Compound  Space group  System  Theory  Hole mass (harmonic mean over directions) [m_e]
AsOF  Cc  (100) biaxial strain, ε = +3%  TASK  1.798